Simulation summary

At the r²SCAN+rVV10 level, a-Al$_{0.44}$Hf$_{0.25}$Y$_{0.17}$Ti$_{0.14}$O$_{1.695}$ (remark: a learned potential made the glass) shows a density of 5.435 g/cm^3, an E-modulus of 133.329 GPa, a mean cation coordination number of 5.519, an average bond length d$_{avg}$ of 2.015 angstrom and an energy of formation of -3.477 eV atom⁻¹.

According to DFT (r2SCAN), monoclinic RbKTl$_2$O$_2$ (Cm) (at T = 300 K) has an a-axis lattice thermal conductivity of a single 100 nm grain of 0.58 W/m·K, a grain-interior phonon thermal conductivity parallel to b at 100 nm grain size of 2.2 W/m·K and a κ$_L$ along c in a single 100 nm grain of 1.0 W/m·K.

According to r²SCAN+rVV10, a-In$_{0.4}$Ga$_{0.32}$Zn$_{0.28}$O$_{1.36}$ (remark: a learned potential made the glass) has a Cahill-Pohl lower limit to the thermal conductivity at 300 K of 0.94 W/m·K, a high-temperature k$_{min}$ from the Cahill model of 1.1 W/m·K, a longitudinal sound velocity v$_l$ of 5.06 km/s and a transverse sound speed c$_T$ of 2.56 km/s.

At the SevenNet-l3i5 (machine-learned potential) level, rhombohedral SrNiZnSi (R3m) (remark: without LO-TO splitting) shows a maximum zone-center phonon frequency (no LO-TO splitting) of 309 1/cm.

At the DFT (r2SCAN) level, cubic Fe$_2$Pd (Fd$\bar{3}$m) shows a magnetization of 1.77 T and a P(E$_F$) of -53 %.

According to DFT (r2SCAN), Ba3Nb2O7 (I4/mmm) has a modulus of rigidity of 70 GPa and an E-modulus of 180 GPa.

At the DFT (r2SCAN) level, trigonal K$_3$Y(PO$_4$)$_2$ (P$\bar{3}$m1) shows a distance to the convex hull of 21 meV per atom, a cohesive energy of 5.39 eV atom⁻¹ and a density of 3.14 g/cm^3.

According to DFT (r2SCAN), orthorhombic Zr$_5$Al (Cmmm) has a Bader partial charge averaged over Zr sites of 0.25 e and a Bader partial charge averaged over Al sites of -1.27 e.

According to DFT (r2SCAN), orthorhombic SrFe$_2$Ga$_3$ (Cmcm) has an elastic stiffness constant C$_{11}$ of 131 GPa, an elastic stiffness constant C$_{12}$ of 40.0 GPa, an elastic stiffness constant C$_{13}$ of 28.3 GPa, an elastic stiffness constant C$_{22}$ of 146 GPa, an elastic stiffness constant C$_{23}$ of 52.8 GPa and an elastic stiffness constant C$_{33}$ of 181 GPa.

According to DFT (r2SCAN), rhombohedral Ni$_3$Au$_2$In$_2$ (R$\bar{3}$m) has an interband imaginary permittivity ε″ at 3 eV of 12 and an interband imaginary permittivity ε″ at 5 eV of 7.4.

At the r²SCAN+rVV10 level, rhombohedral La$_5$BiSb$_4$ (R$\bar{3}$m) shows a λ$_{dip}$ (reflectance) of 660 nm and a minimum reflectance of the dip of 35 %.

According to MACE-MPA-0 (machine-learned potential), monoclinic Ta$_2$Li (P2$_1$/m) (remark: without LO-TO splitting) has a maximum zone-center phonon frequency (no LO-TO splitting) of 353 1/cm.